Q: What does r2SCAN+rVV10 give for C4H6Cl2CuN2O2 in Pc, No. 7?
A: The electrons per atom (filled shells, Cu 3d) is 9.3, the band centre from the valence band top (filled shells, Cu 3d) is -2.10 eV, the electrons per atom (filled shells, C 2p) is 2.4, the band centre from the valence band top (filled shells, C 2p) is -5.80 eV, the electrons per atom (filled shells, O 2p) is 4.8 and the band centre from the valence band top (filled shells, O 2p) is -4.47 eV.

Q: What does r²SCAN give for La3ZnAl3Ge2 in P-62m, No. 189?
A: The electrons per atom (filled shells, La 5d) is 2.3, the band centre from the Fermi level (filled shells, La 5d) is -2.29 eV, the electrons per atom (filled shells, La 4f) is 0.2, the band centre from the Fermi level (filled shells, La 4f) is -1.57 eV, the electrons per atom (filled shells, Zn 3d) is 9.9 and the band centre from the Fermi level (filled shells, Zn 3d) is -7.80 eV.